Calculated properties

| Crystal | Symmetry | Case | Theory | Surface electron affinity [eV] |
|---|---|---|---|---|
| (11-20)-oriented ZnAlPS surface | R3m, no. 160 | 9.6 Å slab | GGA-PBEsol | 4.2 |